- CuPt-ordered InP0.5As0.5 (space group R3m): DFT (PBE) unit cell volume (hexagonal axes, 12 atoms) 333.8 Å³
- ordered Sn0.6Si0.3Ge0.1 (space group R3m): hybrid DFT (HSE06) unit cell volume (hexagonal axes, 30 atoms) 867.3 Å³